Calculated properties

At the r2SCAN+rVV10 level, the (111) surface of simple cubic Bi (Pm-3m) (ending in Bi over Bi) shows an average surface stress (f_xx + f_yy)/2 (positive in tension) of 1.6 N/m.

According to PBEsol, Pb incorporated on the Ge sublattice in Mo₄AlGeC₂ (P6̄m2) (1-in-4 replacement) has a ΔE_sub of 1.63 eV.

According to r2SCAN+rVV10, Im-3 CoSb3(110) on Fm-3m PbSe(110) has a closest atomic contact across the interface of 2.44 Å.

According to r2SCAN+SOC, C₁₀H₁₀BiN₁₁ (Cmc2₁) has a hole-band spin splitting of 5 meV, a spin-splitting energy ΔE (CB) of 57 meV and a linear spin-splitting coefficient of the conduction band of 0.29 eV Å.

At the r2SCAN level, Fe₂Ir (C2/m) shows a DOS at E_F with SOC of 0.55 per eV per atom and an E_coh with spin-orbit coupling of 5.31 eV atom⁻¹.

At the SCAN+rVV10 level, TiIrRhIn (I4̄m2) shows a formation energy of -0.77 eV atom⁻¹.

At the PBEsol level, Ir2BC3 (Fmm2) shows a DOS within ~0.4 eV of E_F of 0.231 states/eV per atom, a G_VRH of 204.7 GPa, a v_t (polycrystal) of 3.893 km/s and a θ_D from elastic constants of 621.2 K.

According to HSE06, K₂NiCl₅ (I4mm) has a formation energy of -1.44 eV atom⁻¹.

At the r2SCAN level, Rb₄Hg₃F₁₀ (I4/mmm) shows a stiffness matrix element C11 of 83.9 GPa, a stiffness matrix element C12 of 28.0 GPa, a stiffness matrix element C13 of 32.4 GPa, a stiffness matrix element C33 of 76.7 GPa, a stiffness matrix element C44 of 8.4 GPa and a stiffness matrix element C66 of 8.8 GPa.

According to r2SCAN+rVV10 with HSE06 band edges, the 2D heterostructure MoₓW₁₋ₓS₂ (x = 0.25)/HfS₂ (remark: this method failed a lab check: barrier for holes) has a VBM of HfS₂ relative to Mo₀.₂₅W₀.₇₅S₂ of -0.893 eV.

At the MVS level, CuCr₅Se₈ (F4̄3m) shows a net magnetization of 1.07 μB per atom.

According to r2SCAN, Nb₂Fe₅GeB₂ (P4/mbm) has a V_zz at the Nb nucleus of 6.75 ×10²¹ V/m², a η_Q(Nb) of 0.27, a magnitude of the Nb quadrupole coupling constant of 52.2 MHz, a highest NQR transition frequency for Nb of 8.65 MHz, a V_zz at the Ge nucleus of 3.27 ×10²¹ V/m² and a η_Q(Ge) of 0.15.

According to r2SCAN, CaEr₂S₄ (Pnma) (remark: without LO-TO splitting) has a highest phonon wavenumber at q = 0 (without LO–TO splitting) of 331 1/cm.

At the HSE06 level, As on Sn's site in half-Heusler HfNiSn (F-43m) (remark: further charges may be stable) shows a (+1/0) level relative to the valence band maximum of 0.45 eV and a (+1/0) level's depth below the conduction band minimum of 0.01 eV.

According to r2SCAN, the AlP(110)–Ti₃Pd₅ interface has a specific interface energy γ_i of 0.47 J m-2.

At the r2SCAN level, Ba₂BiZnO₅ (Cmc2₁) shows an average Ba Bader charge of 1.56 e, an average Bi Bader charge of 2.08 e, an average Zn Bader charge of 1.23 e and an average O Bader charge of -1.28 e.

According to r2SCAN, ScMgPd₂ (Fm3̄m) has a lightness (L*) of 74, an a* coordinate in CIELAB color space of 2, a yellowness (b*) of 9 and a C* value in CIELAB color space of 9.

At the r2SCAN+U level, NiWO₄ (C2/m) shows a mean onsite force constant of the nickel atoms of 197 N/m, a mean onsite force constant of the tungsten atoms of 872 N/m and a mean onsite force constant of the oxygen atoms of 285 N/m.

At the r2SCAN+SOC level, free holes in CuPt-ordered InAs₀.₅P₀.₅ (remark: The undoped crystal's own electrons and holes change the coefficient by 10 μV/K or more up to 10¹⁸ per cm³ at 600 K and up to 10¹⁹ at 900 K, and the second set's often at heavier doping and lower temperature too. Those values, of which some even have their sign reversed, hang on the gap, and on giving electrons and holes the same relaxation time. r2SCAN usually makes a gap too narrow. HSE06 gives these bands a gap of 0.74 eV) shows a thermopower at 900 K for a doping level of 1e+18 cm⁻³ of -7 μV K⁻¹, a thermopower at 900 K for a doping level of 1e+19 cm⁻³ of 414 μV K⁻¹, a thermopower at 900 K for a doping level of 1e+20 cm⁻³ of 257 μV K⁻¹ and a thermopower at 900 K for a doping level of 1e+21 cm⁻³ of 110 μV K⁻¹.

At the r2SCAN+rVV10 level, Tl₂TcBr₂Cl₄ (I4/mmm) shows a m_h* (ab plane) of 1.5 m₀ and a m_h* (∥ c) of 19 m₀.

According to r2SCAN, NiPSe (Pmn2₁) has an interband imaginary permittivity ε″ at 3 eV of 18 and an interband imaginary permittivity ε″ at 5 eV of 8.6.

According to r2SCAN with HSE06 band edges, B incorporated on the Si sublattice in cordierite (Mg₂Al₄Si₅O₁₈) (crystallographic site 4a located at 0, 0, 0.25) (remark: further charges may be stable) has a (0/-1) level relative to the valence band maximum of 2.82 eV and a (0/-1) level's depth below the conduction band minimum of 3.91 eV.

According to r2SCAN, CuAu3F9 (C2221) has a Cu 3d PDOS per atom integrated over occupied states of 9.1, a band center ε_3d − E_VBM of occupied Cu states of -2.22 eV, an Au 5d PDOS per atom integrated over occupied states of 8.9, a band center ε_5d − E_VBM of occupied Au states of -2.86 eV, a F 2p PDOS per atom integrated over occupied states of 5.6 and a band center ε_2p − E_VBM of occupied F states of -3.70 eV.

At the r2SCAN shifted to the HSE06 gap level, Cs₃AlO₃ (P2₁/c) shows a static refractive index n(0) of 1.75, a high-frequency relative permittivity of 3.07, an optical constant n at 589 nm of 1.78, a long-wavelength birefringence of 0.031, a double refraction for 589 nm light of 0.037 and a V-number of 31.